First-principles data

We ran HSE06 on SnGe$_5$C$_2$ (space group Cmm2) and found that its unit cell volume is 288.3 Å³, its number of formula units Z is 2 and its volume per atom is 18.02 Å³. We ran MACE-MPA-0 (machine-learned potential) on PdNiSi (space group P$\bar{6}$2m) and found that its unit cell volume (9 atoms) is 114.5 Å³. We ran r2SCAN on Sc$_2$CoIn (space group Fm$\bar{3}$m) and found that its unit cell volume (Z = 4) is 310.7 Å³. When NaKHgTe (space group F$\bar{4}$3m) is calculated with PBEsol, the unit cell volume is 486.6 Å³, the number of formula units Z is 4 and the volume per atom is 30.41 Å³. When Np$_2$O$_2$BrCl (space group P4mm) is calculated with r2SCAN+U, the unit cell volume is 118.6 Å³ and the number of formula units Z is 1. We ran HSEsol on Cs$_2$AgAuBr$_6$ (space group I4/mmm) and found that its unit cell volume is 669.8 Å³, its number of formula units Z is 2 and its volume per atom is 33.49 Å³. When TbCuO$_3$ (space group Pnma) is calculated with r2SCAN+U, the unit cell volume (Z = 4) is 216.6 Å³. When In$_5$Ga$_2$P$_5$As$_2$ (space group Imm2) is calculated with PBEsol, the unit cell volume (28 atoms) is 687.7 Å³ and the volume per atom is 24.56 Å³. We ran MACE-MPA-0 (machine-learned potential) on cubic Nb$_3$Sn and found that its unit cell volume is 152.1 Å³ and its number of atoms in the cell is 8. We ran PBEsol on SnGeSi$_4$ (space group P3m1) and found that its unit cell volume is 271.1 Å³ and its number of atoms in the cell is 12. We ran LDA on InAl$_4$P$_4$As (space group I$\bar{4}$) and found that its unit cell volume is 426.5 Å³, its number of formula units Z is 2 and its volume per atom is 21.33 Å³. We ran PET-MAD-S 1.6 (machine-learned potential) on FeB-type HfSi and found that its unit cell volume is 135.5 Å³ and its number of atoms in the cell is 8.